Q: What does HSE06+D3(BJ) give for Al5GaTe6 (Cm)?
A: The cell volume V is 704.7 Å³, the number of formula units Z is 2 and the volume per atom is 29.36 Å³.

Task: estimate the PET-MAD-S 1.6 (machine-learned potential) result for cubic CdS (F-43m).
Answer: cell volume V 202.9 Å³ and number of atoms in the cell 8

Task: estimate the DFT-PBEsol result for Nb3Ir (Pm-3n).
Answer: cell volume V 133.2 Å³ and number of formula units Z 2

Q: What does PET-MAD-S 1.6 (machine-learned potential) give for HfWCS (P-6m2)?
A: The cell volume V (8 atoms) is 111.3 Å³.

Task: estimate the r2SCAN+D4 result for In5P4Sb (I-4).
Answer: cell volume V 542.6 Å³ and number of formula units Z 2

Q: What does r2SCAN+U give for In3NpF7 (Cm)?
A: The cell volume V is 467.7 Å³ and the number of atoms in the cell is 22.

Q: What does PET-OMat-S (machine-learned potential) give for BaMn2F6 (P-31m)?
A: The cell volume V (9 atoms) is 156.9 Å³.

Q: What does DFT-r2SCAN give for NaIn2GaBr4 (P2/m)?
A: The cell volume V is 259.0 Å³ and the number of atoms in the cell is 8.

Task: estimate the SCAN result for PbCd2S3 (Imm2).
Answer: cell volume V 338.0 Å³ and number of atoms in the cell 12

Task: estimate the DFT-r2SCAN result for LiZn2GaO4 (Cmc21).
Answer: cell volume V 359.0 Å³, number of formula units Z 4 and volume per atom 11.22 Å³

Q: What does DFT-r2SCAN give for NaTl2IrF6 (Fm-3m)?
A: The cell volume V (40 atoms) is 618.0 Å³.

Task: estimate the DFT-PBEsol result for HfMnRhCu (P-42m).
Answer: cell volume V (Z = 4) 235.9 Å³

Task: estimate the PBEsol+D3(BJ) result for GeC (R-3m).
Answer: cell volume V (hexagonal axes) 145.5 Å³ and number of atoms in the cell 12

Task: estimate the DFT-r2SCAN result for Cd3Cr9AsS15 (Pm).
Answer: cell volume V 537.9 Å³, number of atoms in the cell 28 and volume per atom 19.21 Å³

Task: estimate the r2SCAN+rVV10 result for cubic SnTe.
Answer: cell volume V (8 atoms) 253.4 Å³

Task: estimate the SevenNet-l3i5 (machine-learned potential) result for ScTaO4 (Cmc21).
Answer: cell volume V 314.4 Å³ and number of formula units Z 4

Q: What does SCAN give for B2 IrAl (Pm-3m)?
A: The cell volume V (Z = 1) is 26.15 Å³.

Q: What does PET-OMat-S+D3(BJ) (machine-learned potential) give for Zn8S5Se3 (P3m1)?
A: The cell volume V is 330.0 Å³ and the number of formula units Z is 1.

Q: What does DFT-r2SCAN give for ordered Mg0.25Cd0.75S (P-4m2)?
A: The cell volume V is 197.6 Å³, the number of atoms in the cell is 8 and the volume per atom is 24.70 Å³.

Task: estimate the DFT-r2SCAN result for Sr2Zn4Ge3Si (P-4m2).
Answer: cell volume V 198.8 Å³ and number of formula units Z 1

Task: estimate the DFT-PBEsol result for KHgSb (P63/mmc).
Answer: cell volume V (6 atoms) 201.1 Å³

Q: What does DFT-HSE06 give for Ta2ZrN3 (P63/mmc)?
A: The cell volume V (12 atoms) is 133.7 Å³.

Task: estimate the DFT-PBEsol result for Ru3Ta3Ni2 (P4mm).
Answer: cell volume V 114.0 Å³ and number of atoms in the cell 8

Task: estimate the DFT-PBEsol result for ZnScInSSe3 (P1).
Answer: cell volume V 181.4 Å³, number of formula units Z 1 and volume per atom 25.91 Å³